Calculated properties

Q: What does PBE+D3(BJ) give for TaTe2 (space group P6_3/mmc)?
A: The cell volume V (6 atoms) is 151.7 Å³ and the volume per atom is 25.29 Å³.

Task: estimate the revTPSS result for ordered Al0.5In0.5P0.25As0.5Sb0.25 (space group Pmm2).
Answer: cell volume V (8 atoms) 210.9 Å³